perovskite ZnGeO$_3$ in Pnma, no. 62 was studied in r2SCAN, where its frequency ω of the strongest infrared-active mode equals 417 1/cm, its integrated IR intensity (strongest peak) equals 542 km/mol, its total intensity of the IR-active modes equals 3841 km/mol and its highest longitudinal-optic (LO) polar mode frequency equals 780 1/cm.
Within r2SCAN, ScHfRuAl in P4mm is found to have a reflectivity (450 nm) of 55 %, a reflectivity (550 nm) of 56 %, a reflectivity (633 nm) of 55 % and a reflectivity (650 nm) of 55 %.
Within r2SCAN, Pt2InSn2 in P63/mmc is found to have an optical absorption per unit volume of a small spherical particle in water between 400 and 700 nm of 14 μm²/μm³ and an optical absorption per unit volume of a small spherical particle in water between 700 and 1350 nm of 6.0 μm²/μm³.
SrCaNiZn in R3m, no. 160 was studied in r²SCAN+rVV10, where its CIELAB lightness L* equals 82, its a* equals -4, its b* coordinate in CIELAB colour space equals 7 and its chroma C* equals 8.